Compound  Symmetry  Theory  Result  lab value
orthorhombic NaInOS  #26  r2SCAN  ΔE_hull 82 meV atom⁻¹; cohesive energy Ec 3.73 eV atom⁻¹; crystal density 3.63 g cm⁻³  -
monoclinic Ba6SrPt  #12  r2SCAN  ΔE_hull 72 meV atom⁻¹; cohesive energy Ec 2.69 eV atom⁻¹; crystal density 3.86 g cm⁻³; DFT+SOC formation energy -0.214 eV atom⁻¹  -
orthorhombic YCuSnS3  #62  r2SCAN  ΔE_hull 46 meV atom⁻¹; cohesive energy Ec 4.55 eV atom⁻¹; crystal density 4.78 g cm⁻³; DFT+SOC formation energy -1.184 eV atom⁻¹  -
Na3H2I  Immm  r2SCAN  ΔE_hull 23 meV atom⁻¹; cohesive energy Ec 2.19 eV atom⁻¹; crystal density 2.69 g cm⁻³; DFT+SOC formation energy -0.658 eV atom⁻¹  -
trigonal Ra3CaU2O9  #164  r2SCAN+U  ΔE_hull 0.0 meV atom⁻¹; crystal density 8.58 g cm⁻³  -
monoclinic KInO  #12  r2SCAN+rVV10  ΔE_hull 44 meV atom⁻¹; cohesive energy Ec 3.43 eV atom⁻¹; crystal density 4.23 g cm⁻³  -
rhombohedral CsRbGa2I8  #148  r2SCAN+rVV10  ΔE_hull 16 meV atom⁻¹; cohesive energy Ec 2.61 eV atom⁻¹; crystal density 4.20 g cm⁻³; DFT+SOC formation energy -0.992 eV atom⁻¹  -
monoclinic BaIn2P2  #11  r2SCAN+rVV10  ΔE_hull 0.0 meV atom⁻¹; cohesive energy Ec 3.69 eV atom⁻¹; crystal density 5.24 g cm⁻³  -
monoclinic La2WO6  #15  r2SCAN  ΔE_hull 0.0 meV atom⁻¹; cohesive energy Ec 6.93 eV atom⁻¹; crystal density 7.00 g cm⁻³; DFT+SOC formation energy -3.270 eV atom⁻¹  La2WO6 (phase not stated): formation enthalpy = -2807 kJ/mol, or -3.233 eV/atom
monoclinic RbNb(AsO4)2  #12  r2SCAN  ΔE_hull 0.0 meV atom⁻¹; cohesive energy Ec 4.90 eV atom⁻¹; crystal density 3.75 g cm⁻³  -
monoclinic Ba4UPu3O12  #12  r2SCAN  ΔE_hull 14 meV atom⁻¹; cohesive energy Ec 6.25 eV atom⁻¹; crystal density 8.32 g cm⁻³; DFT+SOC formation energy -3.397 eV atom⁻¹  -
Na6O(PO4)Cl  F-43m  r2SCAN  ΔE_hull 28 meV atom⁻¹; cohesive energy Ec 4.02 eV atom⁻¹; crystal density 2.32 g cm⁻³  -